Simulation summary

| Formula | Symmetry | Theory | abs(m_spin) on Cr (SOC) [μB] |
|---|---|---|---|
| Pa₂CrZnO₈ | C2/m | r²SCAN | 1.65 |